Calculated properties

Calculations on C₉H₈CuN₄O₃ (space group No. 2) with hybrid DFT (HSE06) yield a maximum absolute site-projected moment within Cu spheres of 0.72 μ_B.
With hybrid DFT (HSE06), we obtain for MgFe₂(PO₄)₂ (space group No. 15) a maximum absolute site-projected moment within Fe spheres of 3.48 μ_B.
With hybrid DFT (HSE06), we obtain for Na₂CrCl₄ (space group No. 14) a maximum absolute site-projected moment within Cr spheres of 3.47 μ_B.
With hybrid DFT (HSE06), we obtain for CaYCr₂O₈ (space group No. 22) a maximum absolute site-projected moment within Cr spheres of 0.77 μ_B.
Calculations on SrCuCoF₆ (space group No. 5) with hybrid DFT (HSE06) yield a maximum absolute site-projected moment within Co spheres of 2.63 μ_B and a maximum absolute site-projected moment within Cu spheres of 0.83 μ_B.
With hybrid DFT (HSE06), we obtain for MnGa₂I₂Cl₆ (space group No. 12) a maximum absolute site-projected moment within Mn spheres of 4.51 μ_B.
Calculations on CuZnSi4O10 (space group P4/ncc) with hybrid DFT (HSE06) yield a maximum absolute site-projected moment within Cu spheres of 0.77 μ_B.
Calculations on C₈H₁₄CuN₄O₈ (space group No. 14) with hybrid DFT (HSE06) yield a maximum absolute site-projected moment within Cu spheres of 0.77 μ_B.
Calculations on AgFeZr₂F₁₁ (space group No. 12) with hybrid DFT (HSE06) yield a maximum absolute site-projected moment within Fe spheres of 3.49 μ_B.
Calculations on Ni₂RhS₄ (space group No. 74) with hybrid DFT (HSE06) yield a maximum absolute site-projected moment within Ni spheres of 1.27 μ_B, a maximum absolute site-projected moment within S spheres of 0.12 μ_B and a maximum absolute site-projected moment within Rh spheres of 0.11 μ_B.
With hybrid DFT (HSE06), we obtain for RbWBr₆ (space group No. 15) a maximum absolute site-projected moment within W spheres of 0.68 μ_B.
With hybrid DFT (HSE06), we obtain for Mg₁₄MnFeO₁₆ (space group No. 123) a maximum absolute site-projected moment within Mn spheres of 4.15 μ_B and a maximum absolute site-projected moment within Fe spheres of 3.44 μ_B.
With hybrid DFT (HSE06), we obtain for Rb₄Cu₃Br₁₀ (space group No. 139) a maximum absolute site-projected moment within Cu spheres of 0.38 μ_B and a maximum absolute site-projected moment within Br spheres of 0.11 μ_B.
With hybrid DFT (HSE06), we obtain for Cs₃SrMn₂F₉ (space group No. 164) a maximum absolute site-projected moment within Mn spheres of 4.28 μ_B.
Calculations on Ba₃Ce₂O₅Cl₂ (space group No. 139) with hybrid DFT (HSE06) yield a maximum absolute site-projected moment within Ce spheres of 0.90 μ_B.
Calculations on Sm₂MgIrO₆ (space group No. 14) with hybrid DFT (HSE06) (remark: 4f moments left out) yield a maximum absolute site-projected moment within Ir spheres of 0.51 μ_B.